Simulation summary

KCu₂S₃ in No. 63 by r2SCAN => relative mass loss Δm/m_0 for the first S removal step 3.7 %